Simulation summary

crystal, symmetry, theory, Curie Weiss temperature without 4f moments [K]
TmCrTeO₆, P-31c, r2SCAN+U, -32